Pb4MgSeS4 [I4/m] | DFT (PBEsol) | volume of the conventional unit cell 494.5 Å³ | number of formula units Z 2
Cd3ZnO4 [P-43m] | rev-vdW-DF2 | unit-cell volume 124.2 Å³ | number of formula units Z 1
Mg5SiSb2 [R-3m] | r2SCAN+rVV10 | volume of the conventional unit cell (hexagonal axes, 24 atoms) 577.7 Å³
Sc3TiO6 [P-62m] | SevenNet-l3i5 (machine-learned potential) | unit cell volume 143.3 Å³ | number of atoms in the cell 10
SrNiPt [Imma] | DFT (PBE) | conventional cell volume (12 atoms) 225.9 Å³
half-Heusler TiPtGe [F-43m] | r2SCAN meta-GGA | cell volume 210.5 Å³ | number of formula units Z 4 | volume per atom 17.54 Å³
NbIr3 [R-3m] | DFT (PBEsol) | cell volume (hexagonal axes, Z = 3) 175.6 Å³
Rb2CuCl4 [Cmce] | rev-vdW-DF2 | unit cell volume 778.1 Å³ | number of atoms in the cell 28
GeSiO4 [Pmn2_1] | SevenNet-l3i5 (machine-learned potential) | conventional cell volume 106.0 Å³ | number of formula units Z 2
RbNaZn2As2 [P-3m1] | GAM | unit cell volume (6 atoms) 164.1 Å³ | volume per atom 27.35 Å³
ZrNi2In5 [I4/mmm] | r2SCAN meta-GGA | cell volume (Z = 2) 299.0 Å³ | volume per atom 18.69 Å³
MnGa2O4 [Fd-3m] | MACE-MPA-0 (machine-learned potential) (remark: not the ground state) | volume of the conventional unit cell 634.4 Å³ | number of atoms in the cell 56
RhIn2 [P-62m] | DFT (PBEsol) | unit cell volume 168.8 Å³ | number of atoms in the cell 9
HfMnRh6 [P4/mmm] | r2SCAN meta-GGA | volume of the conventional unit cell 115.4 Å³ | number of atoms in the cell 8
LaMnFeSi2 [I-4m2] | r2SCAN meta-GGA | conventional cell volume (Z = 2) 179.4 Å³ | volume per atom 17.94 Å³
MnGa2S2O2 [C2] | DFT (PBEsol) (remark: not the ground state) | cell volume (14 atoms) 233.7 Å³ | volume per atom 16.69 Å³
MgBe3O4 [P3m1] | SevenNet-l3i5 (machine-learned potential) | conventional cell volume (8 atoms) 65.76 Å³
Ag2Pb3Bi [Fmm2] | r2SCAN meta-GGA | unit cell volume 633.1 Å³ | number of formula units Z 4
MnCo4Ni2 [Cm] | PET-OMat-S (machine-learned potential) | unit cell volume (Z = 2) 151.3 Å³
InCuSc2O4 [P-6m2] | r2SCAN meta-GGA | unit cell volume (Z = 1) 108.0 Å³
TiO2 [Fd-3m] | r2SCAN meta-GGA | volume of the conventional unit cell (Z = 16) 583.7 Å³ | volume per atom 12.16 Å³
Sr5Bi2O2 [P4/mmm] | HSE06 hybrid DFT | cell volume (9 atoms) 260.0 Å³
Ca2VO4 [I4/mmm] | r2SCAN meta-GGA | unit-cell volume 165.6 Å³ | number of formula units Z 2 | volume per atom 11.83 Å³
YBiO3 [R-3] | MS0 | cell volume V (hexagonal axes, Z = 6) 467.0 Å³
V6O5F2 [R-3m] | r2SCAN+U+rVV10 | volume of the unit cell (hexagonal axes, 39 atoms) 405.2 Å³
Sb [Pm-3m] | PET-OMat-S (machine-learned potential) | cell volume (1 atom) 29.74 Å³
MgCdBe2Te4 [Pc] | r2SCAN meta-GGA | unit cell volume 447.8 Å³ | number of formula units Z 2 | volume per atom 27.99 Å³
SnGeSi14 [P-42m] | DFT (PBEsol) | unit cell volume 334.7 Å³ | number of atoms in the cell 16
Sc2YAl2N5 [R3m] | DFT-LDA | volume of the unit cell (hexagonal axes, Z = 3) 312.4 Å³
La7Ti8RuSb8O48 [P312] | r2SCANh | unit cell volume 953.3 Å³ | number of formula units Z 1 | volume per atom 13.24 Å³
Er2Ti2Ni15 [R-3m] | DFT (PBE) | cell volume V (hexagonal axes) 730.7 Å³ | number of atoms in the cell 57
ScP [Fm-3m] | PET-OMat-S (machine-learned potential) | volume of the unit cell (Z = 4) 150.6 Å³